Computed values

[r2SCAN] tetragonal BaPd2As2 (I4/mmm), (001)-oriented surface: specific surface energy = 0.90 J m-2
[r2SCAN+U] NiO(OH) (Pmn21): calculated density = 5.14 g/cc, total density of states (TDOS) at E_F = 0.184 per eV per atom [measured: NiO(OH) (β): density 4.62 g/cm³ (powder, X-ray diffraction)]
[Stillinger-Weber (force field)] monoclinic Cd3HgTe4 (Cm), -1% biaxial strain in the (010) plane: volume per atom = 33.5 Å3/atom
[r2SCAN] tetragonal LiSrCo4Si4 (P4/mmm): lowest optical phonon frequency = 85 cm-1, highest Γ-point phonon frequency without LO–TO splitting = 455 cm-1, root mean square phonon frequency ω_rms = 286 cm-1
[PBE] Ga2AlP2As (P3m1) (remark: doubtful): static dielectric constant = 12.9
[r2SCAN] trigonal NaZn2As2H (P3m1): calculated density = 4.55 g/cc
[r2SCAN] orthorhombic CaRhIn2 (Cmcm): calculated density = 6.97 g/cc, energy above the convex hull of competing phases = -33 meV per atom, cohesion energy = 3.71 eV atom⁻¹, total density of states (TDOS) at E_F = 0.46 per eV per atom
[r2SCAN] monoclinic K4La7Cl25 (P2_1/m): net magnetic moment μ = 0.00 μ_B/atom
[r2SCAN] LaCoNi2 (R-3m): largest local moment = 1.73 μ_B, μ_0M = 0.34 T, magnitude of the spin polarisation P at the Fermi energy = 30 %, energy gain of the FM state over the most stable alternative spin configuration = 60 meV per magnetic atom
[PBE] monoclinic In4PAs2Sb (Pm): min. optical phonon freq. at Γ (imag. as negative) = 40.26 cm-1
[r2SCAN+rVV10] orthorhombic indium monofluoride (Fddd): net magnetic moment μ = 0.00 μ_B/atom
[r2SCAN] triclinic Na2Fe(SO4)2 (P-1): net magnetic moment μ = 0.00 μ_B/atom
[r2SCAN+rVV10] orthorhombic RuOF3 (Cmcm): calculated density = 4.43 g/cc, cohesion energy = 4.06 eV atom⁻¹
[r2SCAN+rVV10] T2-MgAl2C2 (P-3m1): calculated band gap E_g = 2.10 eV
[optB88-vdW] rhombohedral SnSb2S2Te2 (R3m), ultrathin sheet, 2 layers: cleavage energy = 0.42 J m-2
[r2SCAN+rVV10] AlGaN2 (R-3m), neutral Ga vacancy, 28-atom cell (remark: doubtful: the moment doesn't fit the electron count, so bands are partly filled on this k-mesh): calculated largest energy gap near the Fermi level = 3.256 eV, calculated energy gap between occupied and unoccupied states = 0.000 eV
[r2SCAN] monoclinic tantalum oxyphosphate (Cc): energy above the convex hull of competing phases = 20 meV per atom
[r2SCAN+rVV10] trigonal Bi4CdTe7 (P-3m1) (remark: without LO-TO splitting): ω_max(Γ) = 146 cm-1
[WC] rock-salt CaSe (Fm-3m), +1% uniaxial strain along [001]: calculated band gap E_g = 1.89 eV [measured: unstrained CaSe (NaCl type, Fm-3m): band gap 3.85 eV (single crystal, 2 K, indirect, X conduction band to Γ valence band)]
[PBE] rhombohedral InAlN2 (R-3m), +2% biaxial strain in the (0001) plane, other dimensions held: E(ε) − E(0) = 12.92 meV per atom, average in-plane stress (tensile positive) = 9.100 GPa
[PET-MAD-S 1.6+D3(BJ) (machine-learned potential)] 2H-copper indium oxide (P6_3/mmc): mean phonon thermal conductivity κ_ph at a temperature of 300 K = 16.48 W m-1 K-1, in-plane (⊥ c) lattice thermal conductivity at 300 K = 14.63 W m-1 K-1, c-axis lattice thermal conductivity at 300 K = 20.17 W m-1 K-1, directionally averaged lattice thermal conductivity at 300 K without isotope scattering = 16.79 W m-1 K-1
[PBEsol] M'-yttrium tantalate: polycrystalline shear wave velocity = 3.122 km/s, Debye temperature from elastic constants = 451.8 K
[r2SCAN] monoclinic PbCdOCl2 (P2_1/c): calculated density = 5.88 g/cc, energy above the convex hull of competing phases = 1 meV per atom, cohesion energy = 3.25 eV atom⁻¹
[SevenNet-l3i5 (machine-learned potential)] cubic TiWMoAl (F-43m): min. optical phonon freq. at Γ (imag. as negative) = 134.6 cm-1